DFT results

When trigonal cobalt platinum neptunium oxide (CoPtNpO6) in P-31c is calculated with r²SCAN+U, the E_form is -1.8 eV per atom.
When alpha-cobalt(II) sulfate is calculated with r²SCAN+U shifted to the HSE06 gap, the photon energy at which the direct absorption coefficient reaches 1 μm⁻¹ is 5.02 eV, the theoretical blueshift of the absorption onset from the bandgap is 0.16 eV, the photon energy at which the direct absorption coefficient reaches 10 μm⁻¹ is 5.95 eV, the direct optical absorption coefficient α at λ = 589 nm is 0.00 per μm and the ideal solar cell efficiency for a 0.5 μm thick absorber with direct absorption only is 0.0 %.
When V_In in orthorhombic strontium indium selenide (SrIn2Se4) in Fddd (lattice site 32h, frac. coords 0.09 0.0 0.95, in the growth limit where the defect forms most readily) is calculated with r²SCAN+rVV10 with HSE06 band edges (remark: further charges may be stable), the defect formation enthalpy with the Fermi energy at midgap is 2.06 eV.
We ran r2SCAN on orthorhombic Sr-In-Sn compound Sr6In5Sn in Cmmm and found that its Sr 4d projected DOS at the Fermi level (states/eV per Sr atom) is 0.37, its In 5s projected DOS at the Fermi level (states/eV per In atom) is 0.054, its In 5p projected DOS at the Fermi level (states/eV per In atom) is 0.61, its Sn 5s projected DOS at the Fermi level (states/eV per Sn atom) is 0.032 and its Sn 5p projected DOS at the Fermi level (states/eV per Sn atom) is 0.66.
When ZnTa2O6 in P42/mnm (+1% biaxial strain in the (100) plane) is calculated with B3PW91, the strong-absorption onset (α = 10 μm⁻¹) is 5.203 eV, the optical reflectivity at a wavelength of 589 nm is 13.84 %, the refractive index at 589 nm is 2.185, the extinction coefficient at 589 nm is 0.000, the refractive index at 193 nm is 2.875 and the extinction coefficient at 193 nm is 1.403.
We ran rev-vdW-DF2 on monoclinic magnesium tin oxide (MgSn2O3) in C2/m (under biaxial strain of -3% in the (001) plane) and found that its electron band mass is 0.59 m_0.
We ran r2SCAN on orthorhombic strontium magnesium hafnium sulfide (Sr2MgHfS5) in Cmc21 and found that its magnesium electric field gradient (Vzz) is 2.27 ×10²¹ V/m², its EFG asymmetry parameter η at the Mg site is 0.72, its magnitude of CQ(Mg) is 10.9 MHz, its position of the highest-frequency peak in the magnesium NQR spectrum is 3.02 MHz, its hafnium electric field gradient (Vzz) is -15.2 ×10²¹ V/m² and its EFG asymmetry parameter η at the Hf site is 0.64.
We ran r2SCAN on monoclinic BCsS4U in P21/m and found that its magnetization is 0.14 T.
When orthorhombic magnesium rhodium boride (Mg2RhB6) in Pbam is calculated with r2SCAN, the real part of the dielectric function at 633 nm is 14 and the imaginary dielectric function ε2(633 nm) is 14.
When Ti3C2N in Immm is calculated with r2SCAN, the shear modulus G is 214 GPa and the modulus of elasticity is 511 GPa.
When tetragonal As3PbPd4Sr2 in P-4m2 is calculated with PET-MAD-S 1.6 (machine-learned potential), the atomic volume is 21 A^3/atom.
We ran HISS on hexagonal yttrium silver germanide (YAgGe) in P63/mmc and found that its DOS near EF (about ±0.4 eV) is 0.203 states/eV per atom.
When monoclinic C5FeS5 in C2/c is calculated with LDA+U, the hole conductivity effective mass (directional harmonic mean) is 1.392 m_0.
When triclinic CoF12P2 in P-1 is calculated with r²SCAN+U+rVV10, the elastic stiffness C44 is 21.1 GPa, the elastic stiffness C55 is 18.0 GPa, the elastic stiffness C66 is 20.2 GPa, the elastic stiffness C14 is -3.9 GPa, the elastic stiffness C15 is -1.3 GPa and the elastic stiffness C16 is -3.4 GPa.
We ran PET-OMat-S+D3(BJ) (machine-learned potential) on monoclinic barium vanadium iodide (BaVI4) in P2/m and found that its incompressibility is 15 GPa.
We ran r2SCAN on the (001) facet of orthorhombic La-Ir-Cu compound La2IrCu3 in Pmmn and found that its γ_surf is 1.1 J m⁻².